According to GFN1-xTB (tight binding), InGa2As3 (space group I-4m2) has a unit cell volume of 294.6 Å³ and a number of formula units Z of 2.
At the PBEsol+D3 level, PbCa3O4 (space group Pm-3m) shows a unit cell volume of 116.7 Å³ and a number of formula units Z of 1.
According to PBE, CaMgPt2As2 (space group P63/mmc) has a unit-cell volume of 234.4 Å³ and a number of formula units Z of 2.
According to r2SCAN, Sc2MgS4 (space group #160) has a volume of the unit cell (hexagonal axes, 21 atoms) of 477.1 Å³ and a volume per atom of 22.72 Å³.